Simulation summary

Mg₆GeO₈ (Fm3̄m) was studied in PBEsol, where its C44 equals 121.1 GPa, its ν_H equals 0.205, its polycrystalline longitudinal sound velocity equals 8.597 km/s, its polycrystalline transverse sound velocity equals 5.234 km/s and its elastic Debye temperature θ_D equals 802.2 K.
Within r²SCAN+rVV10, NbFeGe (Ima2) (no spin) is found to have a heat of formation of -0.20 eV atom⁻¹.
Within PBEsol, an aluminum-on-gallium substitution (8-fold site) in MgNi₄Ga₃ (R3̄m) (1 of 12 replaced) is found to have a ΔE_sub of -0.46 eV.
Within r2SCAN, KHSeO₃ (potassium biselenite) (P1̄) (temp. 300 K) is found to have a frequency below which phonons contribute 50% of κ_L of 46 cm^-1.
Within r²SCAN+U, AgCrF₄ (P2₁/c) is found to have a Weiss constant θ of 1.2 K.
a hexagonal Ti(0001)/orthorhombic CsS(011) junction was studied in r²SCAN+rVV10, where its minimum atom–atom distance between film and substrate equals 2.34 Å and its interface dipole potential equals 1.57 eV.
InAlS3 (R3m) (+0.75% biaxial strain in the (0001) plane) was studied in rev-vdW-DF2, where its E(ε) − E(0) equals 0.920 meV/atom and its mean in-plane stress σ_∥ (positive = tensile) equals 0.958 GPa.
Within r²SCAN+rVV10, C₁₆H₈O₉Sn₃ (P1̄) is found to have a minimum hydrogen–carbon bond distance d_min of 1.08 Å, a minimum carbon–oxygen bond distance d_min of 1.25 Å, a distance between nearest carbon atoms of 1.38 Å and a minimum tin–oxygen bond distance d_min of 2.08 Å.
Within HSE06, Cs3TbEr2Se6 (C2/m) (remark: 4f levels left out) is found to have a calculated E_gap of 2.57 eV.
Within r2SCAN, NbMnB (P6̄2m) is found to have a Bader partial charge averaged over Nb sites of 1.28 e, a Bader partial charge averaged over Mn sites of -0.01 e and a Bader partial charge averaged over B sites of -1.27 e.
Within r2SCAN, a neutral silver-on-antimony antisite defect (site 1 of 2) in AgSbTe₂ (silver antimony ditelluride) (P3̄m1) (pure-element reservoirs, 36-atom supercell) is found to have an energy of formation of -0.76 eV.
Within HSE06, Rb3(SeO4)2 (C2) is found to have a maximum absolute local magnetic moment on O (atomic-sphere integration) of 0.39 μ_B.
C₁₀H₉Cl₂NO₃ (P1̄) was studied in r²SCAN+rVV10 shifted to the HSE06 gap, where its n(589 nm) at 49° from the b axis equals 1.60, its refractive index for 589 nm light polarised at an angle of 35° to the a-axis equals 1.87 and its refractive index (589 nm, 23° from c) equals 1.89.
PdSi on GaSb(110) was studied in r2SCAN, where its interfacial energy equals 0.43 J m⁻².
Within r2SCAN, Ti₅O₂ (C2/c) is found to have an electric field gradient V_zz at O of -0.58 ×10²¹ V/m², a η of the EFG at O of 0.78, an absolute value of the nuclear quadrupole coupling constant of oxygen of 0.358 MHz and a highest O NQR frequency of 0.098 MHz.
Y₃Mg₂AgAu₂In (Amm2) was studied in r2SCAN, where its V/N equals 22.8 Å³ per atom.
Within r²SCAN+rVV10, Au3InSnBi (R3) is found to have a calculated E_gap of 0.00 eV.
The (20-1) surface of BeAl2Ta2O9 (Cc) was studied in r2SCAN, where its surface energy σ equals 1.23 J m⁻².
Gd₄O₅ (C2) was studied in r2SCAN, where its density ρ equals 7.54 g cm⁻³, its E_hull (compound itself excluded from the hull) equals 140 meV/atom, its E_coh per atom equals 6.67 eV atom⁻¹ and its DOS at E_F equals 0.07 per eV per atom.
Within r²SCAN+rVV10, AmBrCl₂ (Pm) is found to have a calculated minimum direct energy gap of 0.48 eV and a calculated fundamental gap including spin–orbit effects of 0.19 eV.
Within r²SCAN+SOC, Be₂Sn₂AsP₃ (C2) (remark: The undoped crystal's own electrons and holes change the coefficient by 10 μV/K or more up to 10¹⁸ per cm³ at 900 K, and the second set's often at heavier doping and lower temperature too. Those values hang on the gap, and on giving electrons and holes the same relaxation time. r2SCAN usually makes a gap too narrow. HSE06 gives these bands a gap of 1.44 eV) is found to have a Seebeck coefficient along the maximum-conductivity direction at zero doping and T = 600 K of 48 uV/K, a Seebeck coefficient along the maximum-conductivity direction at zero doping and T = 900 K of 8 uV/K, a Seebeck coefficient S of the undoped material at 600 K along the axis of second-highest conductivity of -202 uV/K, a Seebeck coefficient S of the undoped material at 900 K along the axis of second-highest conductivity of -119 uV/K, a zero-doping Seebeck coefficient at 600 K in the third most conductive principal direction of 376 uV/K and a zero-doping Seebeck coefficient at 900 K in the third most conductive principal direction of 355 uV/K.
Within r2SCAN, Nb₃Mo₂Pd (P4/mmm) (remark: metallic, and in good metals electrons carry most of the heat) is found to have a B/G of 3.53, a longitudinal elastic wave velocity (v_l) of 5.50 km/s, a transverse speed of sound of 2.49 km/s, an average elastic wave velocity v_m of 2.81 km/s, a Debye temperature of 327 K and a minimum phonon thermal conductivity of 0.89 W m⁻¹ K⁻¹.
a tetragonal RuIn₃(100)/cubic Sc₄C₃(100) junction was studied in r²SCAN+rVV10, where its minimum atom–atom distance between film and substrate equals 2.21 Å.
Within r²SCAN+DMFT at 600 K with a fixed double counting, BaTi₂Bi₂ (I4/mmm) (double counting: fixed, bands: r2scan, kelvin: 600) is found to have a magnetic-ion contribution to the states at the poorer edge of the DMFT gap (0 if there is no gap or a wide band sets it) of 0.00 %.
ZrPtAl₂ (Pnma) was studied in r2SCAN, where its heat of formation equals -0.94 eV atom⁻¹.
The (101) surface of Ti4VGe3 (I4/mcm) (8.8 Å film) was studied in HSE12s, where its electronic density of states near the Fermi level (within about 0.2 eV) equals 0.573 states/eV per atom.
Within r²SCAN+rVV10, Na₂InUTe₄ (P2/m) is found to have a minimum indium–tellurium bond distance d_min of 3.03 Å, a minimum uranium–tellurium bond distance d_min of 3.10 Å and a minimum sodium–tellurium bond distance d_min of 3.18 Å.
Within r2SCAN, Be₁₅AlC₈ (F4̄3m) is found to have a density ρ of 2.53 g cm⁻³, an E_hull (compound itself excluded from the hull) of 121 meV/atom, an E_coh per atom of 5.22 eV atom⁻¹ and a DOS at E_F of 0.05 per eV per atom.
Within r²SCAN+U, Co3CrO8 (Cc) is found to have a 11 component of the elastic stiffness tensor in Voigt notation of 297 GPa, a 12 component of the elastic stiffness tensor in Voigt notation of 121 GPa, a 13 component of the elastic stiffness tensor in Voigt notation of 99.7 GPa, a 22 component of the elastic stiffness tensor in Voigt notation of 300 GPa, a 23 component of the elastic stiffness tensor in Voigt notation of 99.4 GPa and a 33 component of the elastic stiffness tensor in Voigt notation of 229 GPa.
Within r²SCAN+rVV10, CsRbHfCl6 (P-31c) is found to have a minimum hafnium–chlorine bond distance d_min of 2.46 Å, a minimum rubidium–chlorine bond distance d_min of 3.30 Å and a minimum cesium–chlorine bond distance d_min of 3.40 Å.
Within r²SCAN with HSE06 band edges, a chromium interstitial in cubic cadmium monosulfide (F4̄3m) (growth conditions most conducive to defect formation) (remark: further charges may be stable) is found to have a defect formation energy at the valence band maximum (q = +4) of -0.80 eV, a defect formation energy at the valence band maximum (q = +3) of -1.36 eV, a defect formation energy at the valence band maximum (q = +2) of -1.11 eV and a defect formation energy at the valence band maximum (q = +1) of -0.06 eV.
Pb₄SSe₂Te (P4/mmm) ((001) biaxial strain, ε = -0.5%) was studied in PBEsol, where its lowest optical phonon frequency at Γ (imaginary shown as negative) equals -31.42 cm^-1.